First-principles data

Formula, Space group, lab value, Functional, Formation energy per atom [eV atom⁻¹]
BaFe3Ge5, P6/mmm, -, DFT (r2SCAN), -0.2
rhombohedral GaLaO3, R-3c, -, DFT (PBE), -2.7
SrPd3Ge2, Imma, -, DFT (r2SCAN), -0.7
Ba2CaLaSb2, Immm, -, r2SCAN+rVV10, -1.1
CdCl4Zn, P2/c, -, HSE06+D3, -1.3
BaTi3Bi5, P6/mmm, -, DFT (r2SCAN), -0.5
RbNa2Bi, Pmmn, -, r2SCAN+rVV10, -0.5
Ir2K3O9Y, P6_3/mmc, -, DFT (r2SCAN), -1.7
H8N2S4, P2_12_12, "NH4S2 (phase not stated): formation enthalpy = -34.5 kcal/mol, or -0.214 eV/atom", r2SCAN+rVV10, -0.3
Ba3SiSn3Sr, Imm2, -, DFT (r2SCAN), -0.7
NiP2Si, Immm, -, DFT (r2SCAN), -0.2
CsSbSe2, R-3m, -, r2SCAN+rVV10, -0.8
C15 W2Zr, -, -, DFT (r2SCAN), -0.1
LiPt2, Fd-3m, -, DFT (PBEsol), -0.4
Ge2N3Na, Cmc2_1, -, DFT (r2SCAN), -0.3
Hf2NiPSi, P6_3/mmc, -, DFT (r2SCAN), -1.1